{"formula": "YNi2CuGa4", "sg": "#166", "xc": "SevenNet-l3i5 (machine-learned potential)", "conventional cell volume (hexagonal axes) [Å³]": 372.6, "number of formula units Z": 3}